First-principles data

[r2SCAN meta-GGA] double perovskite Ba2CaTeO6: root-mean-square displacement of Ba along one axis at 298 K = 0.084 Å, root-mean-square displacement of Ca along one axis at 298 K = 0.066 Å, root-mean-square displacement of Te along one axis at 298 K = 0.053 Å, root-mean-square displacement of O along one axis at 298 K = 0.106 Å
[r2SCAN meta-GGA] CaRh3B2 (space group P6/mmm): root-mean-square displacement of Ca along one axis at 298 K = 0.093 Å, root-mean-square displacement of Rh along one axis at 298 K = 0.060 Å, root-mean-square displacement of B along one axis at 298 K = 0.073 Å